[DFT-PBEsol] Ge5C (I-4m2, #119): cell volume (12 atoms) = 225.5 Å³
[PET-OMAD-S (machine-learned potential)] W4NbC5 (tungsten niobium carbide) (Amm2, #38): volume of the conventional unit cell = 209.8 Å³, number of formula units Z = 2, volume per atom = 10.49 Å³